First-principles data

scandium yttrium gallium nitride (Sc8YGaN10) (P2/m) by PBEsol → volume of the conventional unit cell 227.5 Å³, number of formula units Z 1
Co2PdAsTe (P2_1/m) by r2SCAN → cell volume (10 atoms) 164.9 Å³, volume per atom 16.49 Å³
HfZn2 (P-3m1) by HSE06 → unit cell volume (Z = 2) 101.2 Å³
NaTi6Ta4V3NS25 (P3) by r2SCAN → cell volume V 894.8 Å³, number of atoms in the cell 40, volume per atom 22.37 Å³
MnFe14Si (Pm-3m) by r2SCAN → unit cell volume 189.8 Å³, number of atoms in the cell 16, volume per atom 11.86 Å³
cesium actinium yttrium telluride (Cs4Ac3YTe8) (C2/m) by PBEsol → unit cell volume (32 atoms) 1366 Å³
L21 AlCu2Sc by r2SCAN → unit cell volume (16 atoms) 234.4 Å³
AuAgSr2PSb (Cm) by HSE12s → conventional cell volume 624.8 Å³, number of atoms in the cell 24
intermetallic Ti3Cu (Pm-3n) by LDA → unit-cell volume (8 atoms) 115.6 Å³, volume per atom 14.45 Å³
TaAuCu (P-6m2) by r²SCAN+rVV10 → cell volume V (3 atoms) 45.55 Å³
intermetallic Ti3Fe2Cu (P4/mmm) by PET-OMat-S (machine-learned potential) → unit cell volume (6 atoms) 80.60 Å³
InVO4 (indium vanadate) (I4_1/amd) by HSE06 → unit-cell volume (24 atoms) 292.9 Å³
MgWRu2 (Fm-3m) by r2SCAN → unit cell volume 232.0 Å³, number of formula units Z 4, volume per atom 14.50 Å³
GaBaSbF (P4/nmm) by r²SCAN+D3(BJ)-ATM+SOC → unit cell volume 195.6 Å³, number of atoms in the cell 8, volume per atom 24.45 Å³
CuSbTe2 (Amm2) by LDA → volume of the conventional unit cell (8 atoms) 195.1 Å³
Zn2SSe (P-4m2) by Stillinger-Weber (force field) → cell volume 85.91 Å³, number of formula units Z 1
TaW4 (R-3m) by OFR2 → unit cell volume (hexagonal axes) 241.3 Å³, number of formula units Z 3
intermetallic Ti4Hg4Zn3 (I4/mmm) by r2SCAN → volume of the unit cell 404.8 Å³, number of atoms in the cell 22
zinc hafnium nitride (ZnHfN2) (P3m1) by r2SCAN → conventional cell volume 48.20 Å³, number of atoms in the cell 4
Sc2HfN (Immm) by r²SCAN+rVV10 → unit-cell volume 143.6 Å³, number of atoms in the cell 8
rock-salt TiN (Fm-3m) by r2SCAN → cell volume V 76.21 Å³, number of atoms in the cell 8
rhombohedral Sb (R-3m) by SevenNet-0+D3(BJ) (machine-learned potential) → cell volume V (hexagonal axes, 6 atoms) 180.8 Å³
hafnium iron tin germanide (HfFe5Sn2Ge2) (Cm) by PBE → unit cell volume 325.5 Å³, number of atoms in the cell 20
zirconium hafnium nitride (ZrHfN2) (Pmmn) by PET-OMAD-S (machine-learned potential) → unit cell volume 92.61 Å³, number of formula units Z 2